crystal, space group, theory, remark, result
BaSrNbZrO₆, "Pmmm, no. 47", DFT (PBEsol), -, volume of the unit cell (10 atoms) 138.0 Å³; volume per atom 13.80 Å³
Sb4As2Se3, C2/m, r²SCAN+rVV10, -, conventional cell volume (18 atoms) 498.1 Å³
Ta2Ir, P42/mnm, r2SCAN meta-GGA, -, conventional cell volume 498.0 Å³; number of atoms in the cell 30
InGa₃NSb₃, "P3m1, no. 156", r2SCAN meta-GGA, -, conventional cell volume (Z = 1) 206.9 Å³
Y6Mg23Bi, Fm-3m, r2SCAN meta-GGA, -, conventional cell volume (120 atoms) 2970 Å³
RbPrS2, R-3m, SevenNet-0 (machine-learned potential), -, volume of the conventional unit cell (hexagonal axes) 364.9 Å³; number of atoms in the cell 12
PtNi₂Te₃Se₃, "R3, no. 146", rev-vdW-DF2, -, "conventional cell volume (hexagonal axes, Z = 3) 566.3 Å³; volume per atom 20.97 Å³"
HfSb, P4/nmm, DFT (PBEsol), -, unit cell volume 89.11 Å³; number of atoms in the cell 4
AgTaPt₂, "Pmm2, no. 25", PET-OMAD-S (machine-learned potential), -, cell volume (4 atoms) 63.06 Å³; volume per atom 15.76 Å³
Ag₃VSe₄, "Imm2, no. 44", SevenNet-l3i5 (machine-learned potential), doubtful: it relaxed to a cell whose proportions differ from the given one's by over 8%, unit cell volume (32 atoms) 868.4 Å³
ordered BeBr₁.₅Cl₀.₅, "Cm, no. 8", r²SCAN+rVV10, -, volume of the conventional unit cell (12 atoms) 303.1 Å³
ScAgGa, Immm, DFT (PBEsol), -, volume of the unit cell (12 atoms) 214.5 Å³; volume per atom 17.88 Å³
SrMn₂N₂, "P3̄m1, no. 164", r2SCAN meta-GGA, -, unit cell volume (5 atoms) 69.15 Å³
Zr₄Nb₅WAl₂, "Amm2, no. 38", r2SCAN meta-GGA, -, unit cell volume (Z = 2) 463.9 Å³
Ti4ReN2, I4/mmm, r2SCAN meta-GGA, -, volume of the conventional unit cell 172.6 Å³; number of formula units Z 2; volume per atom 12.33 Å³
Sn₃GeO₈, "Immm, no. 71", MACE-MPA-0 (machine-learned potential), -, cell volume 284.0 Å³; number of formula units Z 2
W₂MoSi₆, "C222, no. 21", PET-MAD-S 1.6 (machine-learned potential), -, volume of the unit cell 238.9 Å³; number of formula units Z 2; volume per atom 13.27 Å³
SmPd₂Ga₂, "I4/mmm, no. 139", DFT (PBE), -, unit cell volume 196.0 Å³; number of formula units Z 2; volume per atom 19.60 Å³
Ga₃Al₃N₄P₂, "P3m1, no. 156", r2SCAN meta-GGA, -, unit cell volume 162.6 Å³; number of atoms in the cell 12
RuNi₃CuAl₅, "P4mm, no. 99", MACE-MPA-0 (machine-learned potential), -, unit cell volume (10 atoms) 125.8 Å³; volume per atom 12.58 Å³
Pd₄Cu₃Ge₂, "C2/m, no. 12", r2SCAN meta-GGA, -, cell volume V (Z = 2) 246.4 Å³
CaLaNi4Ge2, P-6m2, r2SCAN meta-GGA, -, conventional cell volume 141.8 Å³; number of atoms in the cell 8
OF₂, "Pnma, no. 62", r²SCAN+D3(BJ), doubtful, cell volume 156.9 Å³; number of formula units Z 4
HfNiGe, "Pnma, no. 62", r2SCAN meta-GGA, -, volume of the conventional unit cell (Z = 4) 180.9 Å³
MnPt₂, "Immm, no. 71", r2SCAN meta-GGA, not the ground state, cell volume V 90.46 Å³; number of formula units Z 2
Eu₂Ca₄Sn₃Pb₅, "C2, no. 5", DFT (PBEsol), -, volume of the unit cell (Z = 2) 871.9 Å³
LiScNiPb, "F4̄3m, no. 216", DFT (PBEsol), -, unit-cell volume 254.9 Å³; number of formula units Z 4; volume per atom 15.93 Å³
In₂SiS, "I4̄2d, no. 122", r2SCAN meta-GGA, -, cell volume V 434.9 Å³; number of atoms in the cell 16
Pt₂Cu₃Ga₂, "R3m, no. 160", r2SCAN meta-GGA, -, "unit cell volume (hexagonal axes, 21 atoms) 290.8 Å³"
Cu₆GeSi₂S₉, "P1, no. 1", r2SCAN meta-GGA, -, volume of the conventional unit cell 318.4 Å³; number of atoms in the cell 18
KI₂O₅F, "Pc, no. 7", r²SCAN+rVV10, -, unit cell volume (Z = 2) 323.8 Å³; volume per atom 17.99 Å³
SrErFe4O7, C2, PBE+U, -, volume of the conventional unit cell (Z = 2) 358.8 Å³; volume per atom 13.80 Å³